Computed values

Within r²SCAN, NaGeSbO5 (space group C2/c, #15) is found to have a phonon free energy F_ph(50 K) of 72 meV atom⁻¹, a phonon free energy F_ph(100 K) of 70 meV atom⁻¹, a phonon free energy F_ph(200 K) of 61 meV atom⁻¹, a phonon free energy F_ph(298 K) of 45 meV atom⁻¹, a phonon free energy F_ph(600 K) of -39 meV atom⁻¹ and a phonon free energy F_ph(1000 K) of -204 meV atom⁻¹.